r²SCAN+rVV10 gives MoS2 on WSe2 an interfacial binding energy (Eb) of 17.66 meV/Å^2, a d_int of 3.485 angstrom and an interfacial dipole of 0.052 eV.
r²SCAN+rVV10 predicts that a bilayer with In2Se3-oct on top of TiNBr has an interfacial binding energy (Eb) of 11.20 meV/Å^2, a d_int of 3.485 angstrom and an interfacial dipole of 0.037 eV.
r²SCAN+rVV10 predicts that MoTe2 on PtO2 has an interfacial binding energy (Eb) of 18.10 meV/Å^2 and a d_int of 3.113 angstrom.
r²SCAN+rVV10 predicts that a bilayer with MoTeS on top of PtS2 has an interfacial binding energy (Eb) of 16.22 meV/Å^2, a d_int of 3.324 angstrom and an interfacial dipole of 0.042 eV.
r²SCAN+rVV10 gives a bilayer with MoSTe on top of WSeTe an interfacial binding energy (Eb) of 17.78 meV/Å^2, a d_int of 3.983 angstrom and an interfacial dipole of 0.009 eV.
r²SCAN+rVV10 predicts that a bilayer with WSi2N4 on top of MoSi2N4 has an interfacial binding energy (Eb) of 22.6 meV/Å^2, a d_int of 3.22 angstrom and an interfacial dipole of -0.00143 eV.
r²SCAN+rVV10 predicts that a bilayer with Mg(OH)2 on top of Bi2Se3 (remark: unreliable, as it has next to no gap) has an interfacial binding energy (Eb) of 12.6 meV/Å^2, a d_int of 2.43 angstrom and an interfacial dipole of -0.329 eV.
r²SCAN+rVV10 predicts that a bilayer with GaSe on top of HfNBr has an interfacial binding energy (Eb) of 12.90 meV/Å^2, a d_int of 3.633 angstrom and an interfacial dipole of 0.044 eV.